When the V_O defect in brookite (TiO2) (8c site (0.18, 0.51, 0.35)) is calculated with HSE06 (remark: further charges may be stable), the (+2/+1) level relative to the valence band maximum is 3.85 eV, the (+2/+1) level's depth below the conduction band minimum is 0.02 eV, the (+1/0) level relative to the valence band maximum is 3.87 eV and the (+1/0) level's depth below the conduction band minimum is 0.00 eV.
When barium tantalum nitride (BaTaN2) (Cmce, #64) is calculated with r2SCAN, the electron effective mass m* is 0.84 mₑ.
We ran r2SCAN on AgCuCdSiS4 (I-4, #82) and found that its rms thermal displacement of Ag atoms parallel to c at 298 K is 0.166 Å, its rms displacement of Ag perpendicular to c at 298 K is 0.156 Å, its rms thermal displacement of Cu atoms parallel to c at 298 K is 0.130 Å, its rms displacement of Cu perpendicular to c at 298 K is 0.141 Å, its rms thermal displacement of Cd atoms parallel to c at 298 K is 0.143 Å and its rms displacement of Cd perpendicular to c at 298 K is 0.123 Å.
We ran r2SCAN on yttrium nickel bismuth antimonide (Y4Ni4Bi3Sb5) (P-4m2, #115) and found that its mean Bader atomic volume of yttrium is 16.4 Å3, its mean Bader atomic volume of nickel is 14.8 Å3, its mean Bader atomic volume of bismuth is 32.6 Å3 and its mean Bader atomic volume of antimony is 29.0 Å3.
When BaPd4Si4 (I4/m) is calculated with r2SCAN, the Vzz(Ba) is 12.8 ×10²¹ V/m², the EFG asymmetry parameter η at the Ba site is 0.00, the magnitude of the Ba quadrupole coupling constant is 72.9 MHz, the highest Ba NQR frequency is 36.4 MHz, the Vzz(Pd) is 7.48 ×10²¹ V/m² and the EFG asymmetry parameter η at the Pd site is 0.22.
When C12H10Hg (P21/c, #14) is calculated with r²SCAN+rVV10, the energy above the ground-state hull is 218 meV atom⁻¹, the cohesive energy per atom is 4.99 eV per atom, the calculated density is 2.59 g/cm³ and the spin-orbit-corrected formation energy per atom is 0.075 eV per atom.
When La(SeO3)F (P21/m, #11) is calculated with r2SCAN, the formation enthalpy is -2.5 eV per atom.
We ran HSE06 on barium strontium tin oxide (BaSr2Sn3O9) (C2, #5) and found that its calculated smallest direct band-gap energy Eg,dir is 3.31 eV, its calculated energy gap including spin-orbit interaction is 3.25 eV, its calculated density is 6.67 g/cm³ and its energy above the convex hull of competing phases is 11 meV atom⁻¹.